DFT results

Within r2SCAN meta-GGA, Ca3Au7Si4 (space group C2/m) is found to have an atomic volume of 19.1 Å³/atom.
La₂AgZn₃Ga₄ (space group P4̄m2) was studied in r2SCAN meta-GGA, where its atomic volume equals 19.9 Å³/atom.
Within HSE06 hybrid DFT, Na15SnGe8P (space group Cmcm) is found to have a calculated minimum direct band gap of 0.22 eV.
Cr₃Ga₄ (space group C2/m) was studied in r2SCAN meta-GGA, where its second-order elastic constant C11 equals 154 GPa, its second-order elastic constant C12 equals 33.5 GPa, its second-order elastic constant C13 equals 42.1 GPa, its second-order elastic constant C22 equals 139 GPa, its second-order elastic constant C23 equals 46.7 GPa and its second-order elastic constant C33 equals 139 GPa.
Within HISS, a (101̄1)-oriented film of Ta₆Al₇ (about 13 Å thick, with Ga for the outermost Al) is found to have a calculated bandgap of 0.00 eV.
hexagonal Zr₅Ge₃(101̄0) with a tetragonal ZrAl₃(001) overlayer was studied in r2SCAN+rVV10, where its interface separation energy equals 3.43 J/m2, its smallest cross-interface atomic separation equals 2.73 Å and its work function difference (ZrAl₃ minus Zr₅Ge₃) equals 0.56 eV.
Within GGA-PBEsol, Ag₅AuO₄ (space group C2/m) is found to have an atomic volume of 16.0 Å³/atom.
Within r2SCAN meta-GGA, K₃TiF₈ (space group Cmcm) is found to have an atomic volume of 17.0 Å³/atom.
Within r2SCAN+rVV10, Fm-3m BaF2(111) on Fd-3m Si(111) is found to have a smallest cross-interface atomic separation of 1.74 Å.
KTl₂CuCl₅ (space group Ibam) was studied in r2SCAN+rVV10 shifted to the HSE06 gap, where its refractive index for 589 nm light polarised parallel to the a-axis equals 2.13, its index of refraction along b at a wavelength of 589 nm equals 1.62 and its refractive index along the c axis at 589 nm equals 1.29.
Holes in C3H12NNaO8P2 (space group P-1) was studied in r2SCAN + SOC (remark: The holes are so heavy that they may hop rather than move in bands, which the calculation assumes), where its absolute Seebeck coefficient S(T = 600 K) at doping level N = 1e+18 cm⁻³ equals 726 μV K⁻¹, its absolute Seebeck coefficient S(T = 600 K) at doping level N = 1e+19 cm⁻³ equals 528 μV K⁻¹, its absolute Seebeck coefficient S(T = 600 K) at doping level N = 1e+20 cm⁻³ equals 328 μV K⁻¹ and its absolute Seebeck coefficient S(T = 600 K) at doping level N = 1e+21 cm⁻³ equals 114 μV K⁻¹.
C₉H₉ClO (space group Fdd2) was studied in r2SCAN+rVV10, where its ΔE_hull equals 173 meV/atom, its cohesive energy per atom equals 4.89 eV per atom and its D_calc equals 1.42 g/cm^3.
Within r2SCAN+DMFT at 600 K with a fixed double counting, paramagnetic, HfTi7MnB18 (space group P6mm) is found to have a DMFT spectral gap in the paramagnetic state of 0.0 eV, an instantaneous local moment (DFT+DMFT) of 2.61 Bohr magnetons and a long-lived local magnetic moment (DMFT) of 1.97 Bohr magnetons.
Ti₆AlP₂ (space group P6̄2m) was studied in r2SCAN meta-GGA, where its mean Bader basin volume V_Bader of Ti equals 12.2 Å3, its mean Bader basin volume V_Bader of Al equals 21.1 Å3 and its mean Bader basin volume V_Bader of P equals 22.5 Å3.
monoclinic scandium oxyfluoride was studied in r2SCAN meta-GGA, where its W_adh with Ag(001) (DFT, r²SCAN) equals 0.29 J/m2, its specific interfacial energy in contact with silver (001) using the r2SCAN functional equals 1.62 J/m2 and its Wad/W_coh with Ag(001) (r2SCAN) equals 0.14.
C₁₉H₁₄Cl₂N₂O (space group P1̄) was studied in r2SCAN+rVV10, where its ΔE_hull equals 275 meV/atom, its cohesive energy per atom equals 5.18 eV per atom and its D_calc equals 1.55 g/cm^3.